First-principles data

vdW-DF3-opt2 predicts that ZrTeI [Pmmn, #59] has a unit-cell volume (Z = 2) of 184.7 Å³. LDA gives Cs2TlBr3 [Immm] a unit-cell volume (Z = 2) of 477.1 Å³.